DFT results

KTlSnSe2 (C2/m) / r2SCAN+rVV10 shifted to the HSE06 gap / calculated onset above band gap: 0.24 eV / onset of direct absorption at 10 per μm: 2.58 eV / direct absorption at 589 nm: 4.9 per μm / efficiency of an ideal solar cell 0.5 μm thick by direct absorption: 24.5 %
Cs5NpS6 (C2/m) / r2SCAN shifted to the HSE06 gap + spin-orbit coupling / calculated onset above band gap: 0.04 eV / onset of direct absorption at 10 per μm: 2.40 eV / direct absorption at 589 nm: 1.3 per μm / efficiency of an ideal solar cell 0.5 μm thick by direct absorption: 24.8 %
manganese disulfate (R3) / r2SCAN+U shifted to the HSE06 gap / calculated onset above band gap: 0.04 eV / onset of direct absorption at 10 per μm: 1.90 eV / direct absorption at 589 nm: 15 per μm / efficiency of an ideal solar cell 0.5 μm thick by direct absorption: 25.1 %
N$_2$Pm$_4$S$_3$ (C2/m) / r2SCAN shifted to the HSE06 gap (remark: 4f levels left out) / calculated onset above band gap: 0.88 eV / onset of direct absorption at 10 per μm: 3.37 eV / direct absorption at 589 nm: 0.00 per μm / efficiency of an ideal solar cell 0.5 μm thick by direct absorption: 7.6 %
Ag3ZnF8 (Cm) / r2SCAN shifted to the HSE06 gap / calculated onset above band gap: 0.01 eV / onset of direct absorption at 10 per μm: 2.28 eV / direct absorption at 589 nm: 0.00 per μm / efficiency of an ideal solar cell 0.5 μm thick by direct absorption: 17.3 %
O$_8$SrTi$_4$ (P$\bar{1}$) / r2SCAN+U shifted to the HSE06 gap / calculated onset above band gap: 0.12 eV / onset of direct absorption at 10 per μm: 2.32 eV / direct absorption at 589 nm: 6.4 per μm / efficiency of an ideal solar cell 0.5 μm thick by direct absorption: 24.1 %
Li3Mn2CrO6 (C2/m) / r2SCAN+U shifted to the HSE06 gap / calculated onset above band gap: 0.26 eV / onset of direct absorption at 10 per μm: 4.66 eV / direct absorption at 589 nm: 0.00 per μm / efficiency of an ideal solar cell 0.5 μm thick by direct absorption: 7.9 %
KMgNpTe$_3$ (P2$_1$/m) / r2SCAN+rVV10 shifted to the HSE06 gap / calculated onset above band gap: 0.15 eV / onset of direct absorption at 10 per μm: 2.52 eV / direct absorption at 589 nm: 0.72 per μm / efficiency of an ideal solar cell 0.5 μm thick by direct absorption: 18.6 %
CsRb$_2$SbSe$_4$ (I$\bar{4}$) / r2SCAN+rVV10 shifted to the HSE06 gap / calculated onset above band gap: 0.35 eV / onset of direct absorption at 10 per μm: 3.16 eV / direct absorption at 589 nm: 0.00 per μm / efficiency of an ideal solar cell 0.5 μm thick by direct absorption: 4.6 %
Tb2ErN3 (P-3m1, trigonal) / r2SCAN shifted to the HSE06 gap (remark: 4f levels left out) / calculated onset above band gap: 0.42 eV / onset of direct absorption at 10 per μm: 1.32 eV / direct absorption at 589 nm: 22 per μm / efficiency of an ideal solar cell 0.5 μm thick by direct absorption: 18.7 %
Cl$_6$Na$_2$TlV (P1) / r2SCAN+U+rVV10 shifted to the HSE06 gap / calculated onset above band gap: 0.11 eV / onset of direct absorption at 10 per μm: 4.37 eV / direct absorption at 589 nm: 0.00 per μm / efficiency of an ideal solar cell 0.5 μm thick by direct absorption: 6.6 %
AgBrOPb (P4/nmm) / r2SCAN+rVV10 shifted to the HSE06 gap / calculated onset above band gap: 0.03 eV / onset of direct absorption at 10 per μm: 4.13 eV / direct absorption at 589 nm: 2.6 per μm / efficiency of an ideal solar cell 0.5 μm thick by direct absorption: 29.6 %
Ag$_2$SrTe$_2$ (C2/c) / r2SCAN+rVV10 shifted to the HSE06 gap / calculated onset above band gap: 0.39 eV / onset of direct absorption at 10 per μm: 2.64 eV / direct absorption at 589 nm: 0.74 per μm / efficiency of an ideal solar cell 0.5 μm thick by direct absorption: 16.8 %
Ag$_2$BaSe$_2$SiTe$_2$ (C2) / r2SCAN+rVV10 shifted to the HSE06 gap / calculated onset above band gap: 1.33 eV / onset of direct absorption at 10 per μm: 2.78 eV / direct absorption at 589 nm: 1.0 per μm / efficiency of an ideal solar cell 0.5 μm thick by direct absorption: 9.5 %
CuLaSeTe (P2$_1$/c) / r2SCAN+rVV10 shifted to the HSE06 gap / calculated onset above band gap: 0.06 eV / onset of direct absorption at 10 per μm: 2.20 eV / direct absorption at 589 nm: 7.6 per μm / efficiency of an ideal solar cell 0.5 μm thick by direct absorption: 28.8 %
In$_4$N$_{12}$P$_6$S (Cm) / r2SCAN shifted to the HSE06 gap / calculated onset above band gap: 0.25 eV / onset of direct absorption at 10 per μm: 3.13 eV / direct absorption at 589 nm: 5.1 per μm / efficiency of an ideal solar cell 0.5 μm thick by direct absorption: 16.9 %
C6H16Cl2CuN8O2S2 (P21/c) / r2SCAN+rVV10 shifted to the HSE06 gap / calculated onset above band gap: 0.09 eV / onset of direct absorption at 10 per μm: 3.75 eV / direct absorption at 589 nm: 0.00 per μm / efficiency of an ideal solar cell 0.5 μm thick by direct absorption: 4.6 %
CuFe$_2$InSe$_4$ (I$\bar{4}$2m) / r2SCAN shifted to the HSE06 gap / calculated onset above band gap: 0.44 eV / onset of direct absorption at 10 per μm: 2.62 eV / direct absorption at 589 nm: 0.84 per μm / efficiency of an ideal solar cell 0.5 μm thick by direct absorption: 15.1 %
As$_2$PaRb (R$\bar{3}$m) / r2SCAN+rVV10 shifted to the HSE06 gap / calculated onset above band gap: 0.08 eV / onset of direct absorption at 10 per μm: 2.14 eV / direct absorption at 589 nm: 3.3 per μm / efficiency of an ideal solar cell 0.5 μm thick by direct absorption: 21.3 %
CuNdOTe (P4/nmm) / r2SCAN shifted to the HSE06 gap (remark: 4f levels left out) / calculated onset above band gap: 0.60 eV / onset of direct absorption at 10 per μm: 3.22 eV / direct absorption at 589 nm: 0.00 per μm / efficiency of an ideal solar cell 0.5 μm thick by direct absorption: 5.8 %
Ac$_2$MgMoO$_6$ (P$\bar{1}$) / r2SCAN+U shifted to the HSE06 gap / calculated onset above band gap: 1.88 eV / onset of direct absorption at 10 per μm: 3.75 eV / direct absorption at 589 nm: 0.72 per μm / efficiency of an ideal solar cell 0.5 μm thick by direct absorption: 7.3 %
Ba$_6$Br$_2$HN$_3$ (P$\bar{3}$m1) / r2SCAN+rVV10 shifted to the HSE06 gap / calculated onset above band gap: 0.38 eV / onset of direct absorption at 10 per μm: 2.86 eV / direct absorption at 589 nm: 0.17 per μm / efficiency of an ideal solar cell 0.5 μm thick by direct absorption: 14.4 %
CoO$_6$PuSr (P$\bar{3}$1c) / r2SCAN+U shifted to the HSE06 gap / calculated onset above band gap: 0.18 eV / onset of direct absorption at 10 per μm: 3.00 eV / direct absorption at 589 nm: 0.00 per μm / efficiency of an ideal solar cell 0.5 μm thick by direct absorption: 8.9 %
Cu$_2$O$_8$Pd$_3$ (C2/m) / r2SCAN shifted to the HSE06 gap / calculated onset above band gap: 0.25 eV / onset of direct absorption at 10 per μm: 2.39 eV / direct absorption at 589 nm: 0.00 per μm / efficiency of an ideal solar cell 0.5 μm thick by direct absorption: 13.3 %
stannic sulfide (P6$_3$/mmc) / r2SCAN+rVV10 shifted to the HSE06 gap / calculated onset above band gap: 0.67 eV / onset of direct absorption at 10 per μm: 3.86 eV / direct absorption at 589 nm: 0.00 per μm / efficiency of an ideal solar cell 0.5 μm thick by direct absorption: 4.6 %
B$_{12}$H$_{12}$Sc (C2/c) / r2SCAN shifted to the HSE06 gap / calculated onset above band gap: 0.02 eV / onset of direct absorption at 10 per μm: 5.04 eV / direct absorption at 589 nm: 0.00 per μm / efficiency of an ideal solar cell 0.5 μm thick by direct absorption: 11.0 %
NaPmTe$_2$ (R$\bar{3}$m) / r2SCAN+rVV10 shifted to the HSE06 gap (remark: 4f levels left out) / calculated onset above band gap: 1.06 eV / onset of direct absorption at 10 per μm: 2.81 eV / direct absorption at 589 nm: 0.00 per μm / efficiency of an ideal solar cell 0.5 μm thick by direct absorption: 4.2 %
HfHgS$_2$ (P3m1) / r2SCAN+rVV10 shifted to the HSE06 gap / calculated onset above band gap: 0.34 eV / onset of direct absorption at 10 per μm: 2.22 eV / direct absorption at 589 nm: 8.2 per μm / efficiency of an ideal solar cell 0.5 μm thick by direct absorption: 4.1 %
Br$_8$Li$_2$PuSn (P$\bar{1}$) / r2SCAN+rVV10 shifted to the HSE06 gap / calculated onset above band gap: 0.15 eV / onset of direct absorption at 10 per μm: 1.23 eV / direct absorption at 589 nm: 1.9 per μm / efficiency of an ideal solar cell 0.5 μm thick by direct absorption: 24.3 %
ordered Sr$_{0.5}$Ca$_{3.5}$Mn$_3$TiO$_{12}$ (Amm2) / r2SCAN+U shifted to the HSE06 gap / calculated onset above band gap: 0.32 eV / onset of direct absorption at 10 per μm: 2.87 eV / direct absorption at 589 nm: 0.00 per μm / efficiency of an ideal solar cell 0.5 μm thick by direct absorption: 10.6 %
AlCsP$_2$SSe$_6$ (C2) / r2SCAN+rVV10 shifted to the HSE06 gap / calculated onset above band gap: 0.20 eV / onset of direct absorption at 10 per μm: 2.98 eV / direct absorption at 589 nm: 0.00 per μm / efficiency of an ideal solar cell 0.5 μm thick by direct absorption: 9.5 %
Bi$_3$I$_2$KO$_4$ (Amm2) / r2SCAN shifted to the HSE06 gap + spin-orbit coupling / calculated onset above band gap: 0.21 eV / onset of direct absorption at 10 per μm: 2.90 eV / direct absorption at 589 nm: 0.00 per μm / efficiency of an ideal solar cell 0.5 μm thick by direct absorption: 14.7 %